First-principles data

formula, space group, method, remark, result
orthorhombic Cu2Mg2CsAs3, Pmmm, DFT-r2SCAN, -, cell volume 187.6 Å³; number of atoms in the cell 8
hexagonal OsTa3Zr3Si2, P-62m, DFT-r2SCAN, -, volume of the unit cell (Z = 1) 164.7 Å³; volume per atom 18.30 Å³
tetragonal SnGeSe2, P4mm, rev-vdW-DF2, -, unit cell volume (4 atoms) 103.5 Å³
trigonal IrTeBr, P3m1, r²SCAN+D3(BJ), -, conventional cell volume 76.72 Å³; number of formula units Z 1
tetragonal CuFe2Nb3, P4/mmm, DFT-r2SCAN, doubtful, volume of the conventional unit cell 88.43 Å³; number of atoms in the cell 6; volume per atom 14.74 Å³
Ge5S3Se2, C2/m, DFT-PBEsol, -, volume of the unit cell 400.0 Å³; number of atoms in the cell 20
monoclinic Sn6SSe5, C2/m, DFT-PBE, -, cell volume 655.2 Å³; number of atoms in the cell 24
InAlN2, R3m, DFT-PBEsol, -, unit-cell volume (hexagonal axes) 154.8 Å³; number of atoms in the cell 12
monoclinic Ga3Ru7, C2/m, DFT-r2SCAN, -, cell volume V (20 atoms) 274.6 Å³
Ca3Pd2Zn7, R-3m, DFT-r2SCAN, -, volume of the conventional unit cell (hexagonal axes) 661.3 Å³; number of formula units Z 3
HgZnSb, P4/nmm, DFT-PBE, -, unit cell volume (Z = 2) 160.1 Å³; volume per atom 26.68 Å³
trigonal CoRu, P3m1, DFT-PBEsol, -, cell volume V (10 atoms) 119.8 Å³
C7H10BrNO4S, P-1, r²SCAN+rVV10, -, cell volume V (48 atoms) 482.9 Å³
NiAs, Fm-3m, DFT-PBE, -, unit cell volume (8 atoms) 119.0 Å³
orthorhombic HfLaNO2, Pmma, DFT-r2SCAN, -, unit cell volume 140.0 Å³; number of atoms in the cell 10
tetragonal Mg2SSe, P-4m2, DFT-PBEsol, -, cell volume 97.19 Å³; number of formula units Z 1
ZnSe, I-43m, DFT-PBEsol, -, unit cell volume 457.8 Å³; number of formula units Z 8
B3 AlSb, -, PET-OMat-S+D3(BJ) (machine-learned potential), -, unit-cell volume (Z = 4) 233.1 Å³; volume per atom 29.13 Å³
monoclinic C5H2F2N2O3, P21/c, r²SCAN+rVV10, -, volume of the unit cell (56 atoms) 587.4 Å³
CrPt2, Cm, DFT-PBEsol, doubtful, volume of the unit cell (12 atoms) 170.5 Å³
cubic Cu2O, Pn-3m, r²SCAN+rVV10, -, volume of the conventional unit cell (Z = 2) 75.66 Å³; volume per atom 12.61 Å³
orthorhombic FeLiGeO4, Imma, DFT-HSE06, -, volume of the conventional unit cell (28 atoms) 283.4 Å³
tetragonal PbSiC2, P-4m2, DFT-PBEsol, -, unit-cell volume 54.90 Å³; number of atoms in the cell 4
tetragonal SnBaO2S, P4/mmm, MACE-MPA-0 (machine-learned potential), -, cell volume (Z = 1) 92.78 Å³
tetragonal TiZn2O4, P4322, r²SCANh, -, cell volume 299.6 Å³; number of atoms in the cell 28; volume per atom 10.70 Å³
hexagonal Ti6SiSn2, P-62m, DFT-r2SCAN, -, unit-cell volume 160.9 Å³; number of atoms in the cell 9; volume per atom 17.88 Å³
Si3C2Ge, Cm, DFT-HSE06, -, cell volume 166.3 Å³; number of formula units Z 2
monoclinic SnGa4S7, Pc, RPBE, -, unit cell volume (24 atoms) 623.5 Å³
trigonal GeSi3, P3m1, DFT-r2SCAN, -, conventional cell volume (4 atoms) 82.73 Å³
trigonal CeCs2I6, P-3m1, DFT-PBEsol, -, unit cell volume 402.0 Å³; number of formula units Z 1; volume per atom 44.67 Å³
cubic RhGe2, Fm-3m, rSCAN, -, cell volume (Z = 4) 204.0 Å³; volume per atom 17.00 Å³
monoclinic Sn2NbHfTe8, Cm, DFT (LDA), -, unit cell volume (Z = 2) 699.9 Å³